Crystal & Symmetry & Case & Theory & Gd Mössbauer isomer shift with respect to a source in SmPd3 [mm/s] & e²qQ for Gd [mm/s] & Gd-site Vzz [×10²¹ V/m²] & ηQ(Gd) \\
\hline
GdCu2 & Imma & 155Gd Mössbauer spectroscopy & r2SCAN & 0.17 & -1.21 & -2.75 & 0.46 \\